| crystal | space group | system | theory | result |
|---|---|---|---|---|
| O9 Sc1 Sr3 V2 | P-3m1 | - | r2SCAN+U | G-modulus 98.9 GPa; Young's modulus 250 GPa; Poisson ratio (ν) 0.26; theoretical density 5.14 g/cc; bulk modulus (K) 175 GPa; universal anisotropy factor A_U 0.01 |
| LuNiC2 | Amm2 | - | r2SCAN | imaginary part of the dielectric constant due to interband transitions at 3 eV 8.1; imaginary part of the dielectric constant due to interband transitions at 5 eV 6.4 |
| SrLaTa2O3N3 | P1 | - | r2SCAN | powder SHG coefficient 32.1 pm/V; largest second-harmonic generation d coefficient for all-parallel polarisations 62.4 pm/V; Miller coefficient 0.136 pm/V |
| Mo1 W3 | I4/mmm | - | r2SCAN | electron-phonon resistivity at 300 K 5.5 micro-ohm cm |
| Ag1 Ba2 Lu1 O3 Te1 | P4/nmm | - | SCAN | E_form -2.58 eV atom⁻¹ |
| Cu5 Mg6 Rh1 | Cmmm | - | r2SCAN | CIE L* 88; a* 0.00; CIELAB b* 2; CIELAB chroma C* 2 |
| Cd1 Cu2 S2 Se2 Ti1 | Fmm2 | - | r2SCAN+rVV10 | conduction-band effective mass 0.85 m_0 |
| Mg3 O4 Zn1 | Pmmm | hydrogen interstitial | r2SCAN with HSE06 band edges | unpaired-electron count n_unp at a net charge of +1 0.00; unpaired-electron count n_unp at a net charge of 0 1; unpaired-electron count n_unp at a net charge of -1 0.00 |
| C8H12N4 | P-1 | - | HSE06+D3 | calculated smallest valence-to-conduction band gap at the same k-point 4.921 eV |
| Cr1 N4 Nb1 Zr2 | C2/m | - | PBEsol | E_form -1.38 eV atom⁻¹ |
| Co1 La2 Ru1 | P2_1/m | 99Ru Mössbauer spectroscopy | r2SCAN | Ru IS vs. Ru metal 0.22 mm/s; quadrupole coupling eQV_zz at the Ru site 0.55 mm/s; EFG tensor eigenvalue V_zz for Ru 7.12 ×10²¹ V/m²; asymmetry parameter η of the Ru EFG tensor 0.91 |
| Al1 F5 Zn1 | Immm | - | r2SCAN | average volume per atom 11.5 Å3/atom |